- YCoGa3Ge (space group I4mm): DFT (r2SCAN) total spin moment per formula unit 0.00 μB
- trigonal KBe₄SbO₇ (space group P3m1): DFT (r2SCAN) total spin moment per formula unit 0.00 μB
- CrSb2 (space group Pnn2): DFT-PBEsol total spin moment per formula unit 0.00 μB
- hexagonal Rb₂Nb₃Sn₅I (space group P-6m2): DFT (r2SCAN) total spin moment per formula unit 0.68 μB